Computed values

Task: estimate the r2SCAN result for Y₂FePdC [P4/mmm, #123].
Answer: nearest neighbours (Fe–C) 1.85 Å, nearest neighbours (Y–C) 2.48 Å and nearest neighbours (Y–Pd) 3.09 Å

Task: estimate the r2SCAN result for NiPd2Pt7Sb2 [Cmmm].
Answer: nearest neighbours (Pd–Pt) 2.71 Å, nearest neighbours (Pt–Sb) 2.72 Å, nearest neighbours (Ni–Pt) 2.73 Å and nearest neighbours (Pt–Pt) 2.73 Å

Task: estimate the r²SCAN+rVV10 result for C₂H₆BiN₉OS [P-1, #2].
Answer: nearest neighbours (C–H) 1.09 Å, nearest neighbours (N–N) 1.14 Å, nearest neighbours (O–S) 1.54 Å and nearest neighbours (Bi–O) 2.39 Å

Task: estimate the r²SCAN+rVV10 result for CuUCl₆ [Cm, #8].
Answer: nearest neighbours (Cu–Cl) 2.24 Å and nearest neighbours (U–Cl) 2.48 Å

Q: What does r²SCAN+rVV10 give for C13H9NO2 [P21]?
A: The nearest neighbours (H–N) is 1.01 Å, the nearest neighbours (C–H) is 1.08 Å, the nearest neighbours (C–O) is 1.24 Å, the nearest neighbours (C–N) is 1.36 Å and the nearest neighbours (C–C) is 1.37 Å.

Task: estimate the r²SCAN+U result for KPuV₂O₈ [C2/m, #12].
Answer: nearest neighbours (V–O) 1.61 Å, nearest neighbours (Pu–O) 2.12 Å and nearest neighbours (K–O) 2.83 Å

Q: What does r²SCAN+rVV10 give for CuSbTe₂ [R-3m, #166]?
A: The nearest neighbours (Cu–Te) is 2.80 Å and the nearest neighbours (Sb–Te) is 3.07 Å.

Task: estimate the r2SCAN result for La₃In₂Sn [P-3m1, #164].
Answer: nearest neighbours (La–In) 3.36 Å and nearest neighbours (La–Sn) 3.36 Å

Q: What does r2SCAN give for SrCaB₁₂ [P4/mmm, #123]?
A: The nearest neighbours (B–B) is 1.67 Å, the nearest neighbours (Ca–B) is 3.05 Å and the nearest neighbours (Sr–B) is 3.06 Å.

Task: estimate the r2SCAN result for MgZrTi [Cmcm, #63].
Answer: nearest neighbours (Ti–Ti) 2.96 Å, nearest neighbours (Mg–Mg) 2.97 Å and nearest neighbours (Zr–Ti) 2.97 Å

Q: What does r2SCAN give for SrMoO₄ [P2₁/c, #14]?
A: The nearest neighbours (Mo–O) is 1.76 Å and the nearest neighbours (Sr–O) is 2.56 Å.

Q: What does r2SCAN give for Sr₂YPd₉ [R-3m, #166]?
A: The nearest neighbours (Pd–Pd) is 2.68 Å, the nearest neighbours (Y–Pd) is 3.09 Å and the nearest neighbours (Sr–Pd) is 3.12 Å.

Task: estimate the r2SCAN result for Sc₄NbRh₅ [P4/mmm, #123].
Answer: nearest neighbours (Sc–Rh) 2.76 Å and nearest neighbours (Nb–Rh) 2.77 Å

Q: What does r2SCAN give for La₄RhPd₂ [Cm, #8]?
A: The nearest neighbours (La–Rh) is 2.88 Å and the nearest neighbours (La–Pd) is 2.98 Å.

Q: What does r2SCAN give for ScTaSbO₆ [P4₂nm, #102]?
A: The nearest neighbours (Ta–O) is 1.98 Å, the nearest neighbours (Sb–O) is 2.07 Å and the nearest neighbours (Sc–O) is 2.09 Å.

Q: What does r²SCAN+rVV10 give for C₁₆H₁₈Cu₄I₄N₆ [P-1, #2]?
A: The nearest neighbours (C–H) is 1.09 Å, the nearest neighbours (C–N) is 1.15 Å, the nearest neighbours (C–C) is 1.39 Å, the nearest neighbours (Cu–N) is 1.94 Å and the nearest neighbours (Cu–I) is 2.62 Å.